When RaFe2I8 in #2 is calculated with r²SCAN+U+rVV10, the E above hull is 89 meV atom⁻¹, the theoretical density is 4.59 g/cm³ and the DFT+SOC formation energy is -0.698 eV per atom.
When La2NiSiI2 in #156 is calculated with r²SCAN+rVV10, the E above hull is 0.0 meV atom⁻¹, the E_coh per atom is 4.80 eV per atom, the theoretical density is 5.67 g/cm³ and the DFT+SOC formation energy is -1.275 eV per atom.